Calculated properties

- La<sub>2</sub>FePt<sub>3</sub>Ge<sub>4</sub> (P-4m2, no. 115): r²SCAN magnetic moment per atom 0.0 μB/atom
- Sc<sub>2</sub>Hf<sub>2</sub>Zr (Cmcm, no. 63): r²SCAN magnetic moment per atom 0.0 μB/atom
- Ba<sub>3</sub>MnSb<sub>2</sub>O<sub>6</sub> (P-3m1, no. 164): r2SCAN+U magnetic moment per atom 0.0 μB/atom
- Co5CuAl6 (Cmmm), (010) surface, 18.2 Å film: LDA magnetic moment per atom 0.0 μB/atom
- Nb<sub>4</sub>W<sub>2</sub>CoNi (R-3m, no. 166), -1% biaxial strain in the (0001) plane: r2SCAN+rVV10 magnetic moment per atom 0.3 μB/atom
- RbPbVCl<sub>6</sub> (P312, no. 149): r2SCAN+U+rVV10 magnetic moment per atom 0.2 μB/atom
- IrMnBr6 (No. 148): r²SCAN magnetic moment per atom 0.5 μB/atom
- CeYH<sub>2</sub>Br<sub>4</sub> (P-6m2, no. 187): r2SCAN+rVV10 magnetic moment per atom 0.0 μB/atom
- NiCo<sub>4</sub>S<sub>8</sub> (F-43m, no. 216): r²SCAN magnetic moment per atom 0.0 μB/atom
- CsUTe<sub>2</sub> (P6<sub>3</sub>/mmc, no. 194): r2SCAN+rVV10 magnetic moment per atom 0.0 μB/atom
- cubic RuTe<sub>2</sub>: r²SCAN magnetic moment per atom 0.0 μB/atom
- TiFe2Co (F-43m): r²SCAN magnetic moment per atom 1.3 μB/atom